DFT results

| Crystal | Space group | System | Functional | Seebeck coefficient at 600 K and a hole concentration of 10¹⁹ cm⁻³ in the constant relaxation time approximation [uV/K] | Hole conductivity effective mass at 600 K and a carrier concentration of 10¹⁹ cm⁻³ [m0] | Complexity factor at 600 K under 10¹⁹ cm⁻³ hole doping | Power factor S²σ at optimal hole doping at 600 K for a relaxation time of 10 fs [μW/(cm K²)] | (S²σ)_max for hole doping along the highest-PF axis (CRTA, τ = 10 fs, T = 600 K) [μW/(cm K²)] | p-type power factor anisotropy at 600 K (best-axis peak over worst-axis value at the same doping) |
|---|---|---|---|---|---|---|---|---|---|
| SiTeS | P2₁/c | temperature: 600, bands: hse06, doping: 19 | Boltzmann transport at a constant relaxation time (r2SCAN's bands fitted to HSE06's, with spin-orbit coupling) | 560 | 4.77 | 0.7 | 14.3 | 19.4 | 2.1 |